Ti2FeCoSb2 (R3m), (11-20) surface, 6.2 Å film / PBEsol+DMFT / linear specific heat coefficient γ 47.502 mJ/(mol K²)
BaMgSn (No. 62) / r2SCAN meta-GGA / C<sub>V</sub>,m at 50 K 35.7 J/(mol K) / C<sub>V</sub>,m at 100 K 58.2 J/(mol K) / C<sub>V</sub>,m at 200 K 69.6 J/(mol K) / C<sub>V</sub>,m at 298 K 72.3 J/(mol K) / C<sub>V</sub>,m at 600 K 74.1 J/(mol K) / C<sub>V</sub>,m at 1000 K 74.7 J/(mol K)
monoclinic MoK2RbS4 (C2, no. 5) / r²SCAN+rVV10 / E<sub>hull</sub> 36 meV per atom / E<sub>coh</sub> per atom 3.78 eV/atom / Fermi-level density of states 0.51 per eV per atom / γ<sub>band</sub> 9.68 mJ/(mol K²) / mass per unit volume 2.79 g cm⁻³
La9In2Ga (P4/mmm) / r2SCAN meta-GGA / E<sub>hull</sub> 30 meV per atom / E<sub>coh</sub> per atom 3.94 eV/atom / Fermi-level density of states 1.27 per eV per atom / γ<sub>band</sub> 35.8 mJ/(mol K²) / mass per unit volume 6.73 g cm⁻³
ReTeS (F-43m) / r2SCAN meta-GGA / vibrational entropy at 50 K 8.1 J/(mol K) / vibrational entropy at 100 K 27.9 J/(mol K) / vibrational entropy at 200 K 63.0 J/(mol K) / vibrational entropy at 298 K 88.5 J/(mol K) / vibrational entropy at 600 K 138.0 J/(mol K) / vibrational entropy at 1000 K 175.5 J/(mol K)
TiAu<sub>2</sub>Ga (No. 123) / PBEsol+DMFT / linear specific heat coefficient γ 12.976 mJ/(mol K²)
amorphous La60Ga40 oxide / r²SCAN+rVV10 (remark: a learned potential made the glass) / S<sub>vib</sub>(300 K) 2.91 k_B per atom / phonon zero-point energy 56.6 meV per atom
Hf<sub>6</sub>ZrNb (No. 38) / r2SCAN meta-GGA / E<sub>hull</sub> 85 meV per atom / E<sub>coh</sub> per atom 6.21 eV/atom / Fermi-level density of states 0.85 per eV per atom / γ<sub>band</sub> 16.08 mJ/(mol K²) / mass per unit volume 11.9 g cm⁻³ / formation energy per atom including spin-orbit coupling 0.078 eV/atom
Zr<sub>3</sub>Co<sub>2</sub>Al<sub>5</sub> (No. 127) / r2SCAN meta-GGA / E<sub>hull</sub> 10 meV per atom / E<sub>coh</sub> per atom 5.01 eV/atom / Fermi-level density of states 0.46 per eV per atom / γ<sub>band</sub> 10.9 mJ/(mol K²) / mass per unit volume 5.41 g cm⁻³
RbVO(PO<sub>4</sub>) (rubidium vanadyl phosphate) (No. 19) / r²SCAN+U / C<sub>V</sub>,m at 50 K 36.0 J/(mol K) / C<sub>V</sub>,m at 100 K 69.6 J/(mol K) / C<sub>V</sub>,m at 200 K 112.0 J/(mol K) / C<sub>V</sub>,m at 298 K 137.6 J/(mol K) / C<sub>V</sub>,m at 600 K 175.2 J/(mol K) / C<sub>V</sub>,m at 1000 K 189.6 J/(mol K)
Sr3MgO (Pm-3m) / r²SCAN+rVV10 / E<sub>hull</sub> 68 meV per atom / E<sub>coh</sub> per atom 3.28 eV/atom / Fermi-level density of states 0.72 per eV per atom / γ<sub>band</sub> 8.45 mJ/(mol K²) / mass per unit volume 3.42 g cm⁻³
Y<sub>2</sub>PtAg (No. 26) / r2SCAN meta-GGA / E<sub>hull</sub> 11 meV per atom / E<sub>coh</sub> per atom 5.04 eV/atom / Fermi-level density of states 0.59 per eV per atom / γ<sub>band</sub> 5.60 mJ/(mol K²) / mass per unit volume 8.60 g cm⁻³ / formation energy per atom including spin-orbit coupling -0.829 eV/atom